Simulation summary

Ca$_5$Cu$_2$Ga (I4/mcm) | r2SCAN | ΔE$_{hull}$ 6 meV per atom | cohesive energy per atom 2.84 eV per atom | density of states at the Fermi energy 0.56 per eV per atom | band value of the electronic specific heat coefficient 10.64 mJ/(mol K²) | density 3.01 g/cm^3
MgPd$_2$Au$_2$ (C2/m) | r2SCAN | ΔE$_{hull}$ 41 meV per atom | cohesive energy per atom 3.78 eV per atom | density of states at the Fermi energy 0.31 per eV per atom | band value of the electronic specific heat coefficient 3.65 mJ/(mol K²) | density 12.92 g/cm^3 | SOC-corrected formation energy -0.431 eV per atom
ThTiAsO (P4/nmm) | r2SCAN | ΔE$_{hull}$ 18 meV per atom | cohesive energy per atom 6.39 eV per atom | density of states at the Fermi energy 0.19 per eV per atom | band value of the electronic specific heat coefficient 1.76 mJ/(mol K²) | density 8.60 g/cm^3 | SOC-corrected formation energy -2.306 eV per atom
ScTiSn (P4/nmm) | r2SCAN | ΔE$_{hull}$ 0.0 meV per atom | cohesive energy per atom 4.58 eV per atom | density of states at the Fermi energy 0.63 per eV per atom | band value of the electronic specific heat coefficient 4.44 mJ/(mol K²) | density 5.41 g/cm^3 | SOC-corrected formation energy -0.589 eV per atom
Zr$_5$AlSn$_3$ (P6$_3$/mcm) | r2SCAN | ΔE$_{hull}$ 0.0 meV per atom | cohesive energy per atom 5.30 eV per atom | density of states at the Fermi energy 0.64 per eV per atom | band value of the electronic specific heat coefficient 13.59 mJ/(mol K²) | density 7.19 g/cm^3 | SOC-corrected formation energy -0.658 eV per atom
Y2PdPt (Pmc21) | r2SCAN | ΔE$_{hull}$ 0.0 meV per atom | cohesive energy per atom 5.65 eV per atom | density of states at the Fermi energy 0.62 per eV per atom | band value of the electronic specific heat coefficient 5.80 mJ/(mol K²) | density 8.99 g/cm^3 | SOC-corrected formation energy -1.130 eV per atom
ordered LaSe$_{0.5}$S$_{0.5}$ (R$\bar{3}$m) | r2SCAN+rVV10 | ΔE$_{hull}$ 0.0 meV per atom | cohesive energy per atom 5.93 eV per atom | density of states at the Fermi energy 0.49 per eV per atom | band value of the electronic specific heat coefficient 2.28 mJ/(mol K²) | density 6.05 g/cm^3
Li$_2$Pt$_3$Sb$_2$ (R3m) | r2SCAN | ΔE$_{hull}$ 57 meV per atom | cohesive energy per atom 4.22 eV per atom | density of states at the Fermi energy 0.43 per eV per atom | band value of the electronic specific heat coefficient 7.14 mJ/(mol K²) | density 11.55 g/cm^3 | SOC-corrected formation energy -0.565 eV per atom
LaCdSnH (P4/nmm) | r2SCAN | ΔE$_{hull}$ 0.0 meV per atom | cohesive energy per atom 3.30 eV per atom | density of states at the Fermi energy 0.07 per eV per atom | band value of the electronic specific heat coefficient 0.64 mJ/(mol K²) | density 7.27 g/cm^3 | SOC-corrected formation energy -0.652 eV per atom
Sr$_3$Rh$_3$P$_2$ (Pnma) | r2SCAN | ΔE$_{hull}$ 42 meV per atom | cohesive energy per atom 4.44 eV per atom | density of states at the Fermi energy 0.35 per eV per atom | band value of the electronic specific heat coefficient 6.56 mJ/(mol K²) | density 6.22 g/cm^3
Ta$_2$AlC MAX phase (P6$_3$/mmc) | r2SCAN | ΔE$_{hull}$ 5 meV per atom | cohesive energy per atom 7.37 eV per atom | density of states at the Fermi energy 0.31 per eV per atom | band value of the electronic specific heat coefficient 2.96 mJ/(mol K²) | density 11.67 g/cm^3 | SOC-corrected formation energy -0.597 eV per atom; vs experiment: Sommerfeld coefficient = 7.08 mJ/(mol K²) (211 MAX phase, low-temperature heat capacity), density = 11.46 g/cm³
ordered Mg$_{3.5}$Zn$_{0.5}$Pd (P3m1) | r2SCAN | ΔE$_{hull}$ 105 meV per atom | cohesive energy per atom 2.43 eV per atom | density of states at the Fermi energy 0.36 per eV per atom | band value of the electronic specific heat coefficient 4.25 mJ/(mol K²) | density 3.72 g/cm^3